First-principles data

Formula, Space group, System, Functional, Result
Mg3HgS4, P-43m, "(100) surface, ending in Mg (out of MgHg) over 2 S and, on the other side, ending in Hg (out of MgHg) over 2 S", r²SCAN, surface energy γ̄ (mean of top and bottom surfaces) 0.68 J/m^2; azimuthally averaged mean surface stress (tensile > 0) -0.4 N/m
ordered Y₃GeTe₁.₅S₀.₅(001), "C2/m, #12", "outermost layer S, subsurface Y and, on the other side, outermost layer Y, subsurface Te, Y and Ge", r2SCAN+rVV10, surface energy γ̄ (mean of top and bottom surfaces) 1.12 J/m^2; azimuthally averaged mean surface stress (tensile > 0) 0.2 N/m
Ti₆Rh₇Al₁₆(100), "Fm3̄m, #225", "outermost layer 4 Al, subsurface Ti and, on the other side, outermost layer 4 Al, subsurface Ti₄Rh₃", r²SCAN, surface energy γ̄ (mean of top and bottom surfaces) 2.07 J/m^2; azimuthally averaged mean surface stress (tensile > 0) 1.3 N/m
CoN, F-43m, "(331) surface, ending in half a plane of Co over half a plane of N and Co and, on the other side, ending in half a plane of N over half a plane of Co and N", r²SCAN, surface energy γ̄ (mean of top and bottom surfaces) 1.51 J/m^2; azimuthally averaged mean surface stress (tensile > 0) 1.8 N/m
Nowotny–Juza LiZnN(311), -, "outermost layer half a layer of Li, subsurface N and, on the other side, outermost layer half a layer of Li, subsurface Zn", r²SCAN, surface energy γ̄ (mean of top and bottom surfaces) 1.69 J/m^2; azimuthally averaged mean surface stress (tensile > 0) 1.2 N/m
BiCr₃(BO₃)₄(101̄1), "R32, #155", "outermost layer O, subsurface O and B and, on the other side, outermost layer O, subsurface O and Cr", r2SCAN+U, surface energy γ̄ (mean of top and bottom surfaces) 1.02 J/m^2; filled surface-state level above E_v 0.38 eV; lowest empty surface level below the bottom of the conduction band 0.96 eV; azimuthally averaged mean surface stress (tensile > 0) 1.5 N/m
V₂Al₅Ge₅(021), "Cmcm, #63", "outermost layer half a layer of Ge, subsurface Al and Al and, on the other side, outermost layer half a layer of Ge, subsurface Al", r²SCAN, surface energy γ̄ (mean of top and bottom surfaces) 1.06 J/m^2; azimuthally averaged mean surface stress (tensile > 0) 1.9 N/m
ScMg₂Ag(100), "F4̄3m, #216", "outermost layer half a layer of MgAg, subsurface ScMg", r²SCAN, surface energy γ̄ (mean of top and bottom surfaces) 1.22 J/m^2; azimuthally averaged mean surface stress (tensile > 0) 1.1 N/m
Y₃MgZn₄(0001), "R3̄m, #166", "outermost layer half a layer of Zn, subsurface Y", r²SCAN, surface energy γ̄ (mean of top and bottom surfaces) 1.19 J/m^2; azimuthally averaged mean surface stress (tensile > 0) 1.7 N/m
alpha-BaAl₂Ge₂(101), -, "outermost layer Ge, subsurface Al and Ge", r²SCAN, surface energy γ̄ (mean of top and bottom surfaces) 0.80 J/m^2; azimuthally averaged mean surface stress (tensile > 0) 0.4 N/m
HfRh₃B(110), "Pm3̄m, #221", "outermost layer HfRhB, subsurface 2 Rh and, on the other side, outermost layer 2 Rh, subsurface HfRhB", r²SCAN, surface energy γ̄ (mean of top and bottom surfaces) 2.51 J/m^2; azimuthally averaged mean surface stress (tensile > 0) 2.1 N/m
Ca₂Zn₃Ga(001), "Cm, #8", "outermost layer Ca, subsurface Zn and, on the other side, outermost layer CaZn, subsurface Ga", r²SCAN, surface energy γ̄ (mean of top and bottom surfaces) 0.72 J/m^2; azimuthally averaged mean surface stress (tensile > 0) 0.5 N/m